First-principles data

formula & space group & functional & cell volume (Z = 2) [Å³] \\
\hline
hexagonal PdNi$_3$ & P6$_3$/mmc & GGA-PBEsol & 92.28 \\